DFT results

When KY2AgO4 in P-3m1, #164 is calculated with r²SCAN, without spin-orbit coupling, at 300 K, the DOS effective mass of electrons mde is 1.10 m0 and the m*_DOS,h is 8.45 m0.